First-principles data

Q: What does r²SCAN give for neptunium-237 Mössbauer spectra of Np2MnIr3 (R-3m)?
A: The Np isomer shift relative to NpAl2 is -8 mm/s.

Q: What does r²SCAN+rVV10 give for the 237Np Mössbauer spectrum of RbRhNpS3 (P21/m)?
A: The Np isomer shift relative to NpAl2 is 6 mm/s.

Q: What does r²SCAN give for neptunium-237 Mössbauer spectra of SrGaNpO6 (P-31c)?
A: The Np isomer shift relative to NpAl2 is -81 mm/s, the Np quadrupole interaction eQV_zz is 29.69 mm/s, the principal EFG component Vzz at the Np site is 15.2 ×10²¹ V/m² and the (Vxx − Vyy)/Vzz at the Np site is 0.00.

Task: estimate the r²SCAN result for neptunium-237 Mössbauer spectra of Na2CrNpO6 (P21/c).
Answer: Np isomer shift relative to NpAl2 -79 mm/s

Task: estimate the r²SCAN result for neptunium-237 Mössbauer spectra of CsRb2NpF8 (I-4m2).
Answer: Np isomer shift relative to NpAl2 -35 mm/s

Task: estimate the r²SCAN result for neptunium-237 Mössbauer spectra of LiCuNpS3 (Cmcm).
Answer: Np isomer shift relative to NpAl2 1 mm/s

Task: estimate the r²SCAN+rVV10 result for the 237Np Mössbauer spectrum of HgNpCl3 (P-1).
Answer: Np isomer shift relative to NpAl2 28 mm/s

Q: What does r²SCAN+rVV10 give for the 237Np Mössbauer spectrum of NpOCl3 (P42/mnm)?
A: The Np isomer shift relative to NpAl2 is -31 mm/s.

Task: estimate the r²SCAN+rVV10 result for neptunium-237 Mössbauer spectra of CsNaNpTe3 (P21/m).
Answer: Np isomer shift relative to NpAl2 4 mm/s

Q: What does r²SCAN+rVV10 give for neptunium-237 Mössbauer spectra of AgPb2NpS5 (Cmc21)?
A: The Np isomer shift relative to NpAl2 is -16 mm/s.

Q: What does r²SCAN give for the 237Np Mössbauer spectrum of KNp(AsO4)2 (C2/m)?
A: The Np isomer shift relative to NpAl2 is -36 mm/s.